Computed values

Compound; Space group; System; Functional; Result
L11 PtAg; R-3m; -; r2SCAN; minimum optical phonon frequency ω_min at the Γ point (imaginary modes negative) 74.30 cm-1
HgZn2Te3; C2221; -; r2SCAN; "minimum optical phonon frequency ω_min at the Γ point (imaginary modes negative) 24.80 cm-1; orientation-averaged phonon thermal conductivity at 300 K 2.022 W/m·K; average κ_L at 300 K (isotopically pure) 2.040 W/m·K"
LaCoNiP2; I-4m2; +1% isotropic strain within the (001) plane; PET-OMat-S (machine-learned potential); minimum optical phonon frequency ω_min at the Γ point (imaginary modes negative) 113.8 cm-1
SrAsH; P21/m; -0.8% biaxial strain in the (010) plane; r2SCAN; minimum optical phonon frequency ω_min at the Γ point (imaginary modes negative) 64.50 cm-1
VGe; P213; using the RuGe cell parameters; PET-MAD-S 1.6 (machine-learned potential); minimum optical phonon frequency ω_min at the Γ point (imaginary modes negative) 115.3 cm-1
Pd3Ag2AuO6; P2/m; -; HSE06; minimum optical phonon frequency ω_min at the Γ point (imaginary modes negative) 77.34 cm-1
Fe2Pd9Cu; P4/mmm; -; PET-OMat-S (machine-learned potential); minimum optical phonon frequency ω_min at the Γ point (imaginary modes negative) 73.15 cm-1
Ni2Si3; P63/mmc; -; HSE06; minimum optical phonon frequency ω_min at the Γ point (imaginary modes negative) 101.4 cm-1
InAlAsP; Pmmn; -; PBEsol; minimum optical phonon frequency ω_min at the Γ point (imaginary modes negative) -116.0 cm-1
CdNiC2O6; R-3; -1% isotropic strain within the (0001) plane; PBEsol; minimum optical phonon frequency ω_min at the Γ point (imaginary modes negative) 137.0 cm-1
K2NiF4-type Ca2SiO4; -; -1% isotropic strain within the (100) plane; PET-OMat-S (machine-learned potential); minimum optical phonon frequency ω_min at the Γ point (imaginary modes negative) 194.3 cm-1
La2PtS; R-3m; -; HSE06; minimum optical phonon frequency ω_min at the Γ point (imaginary modes negative) 63.79 cm-1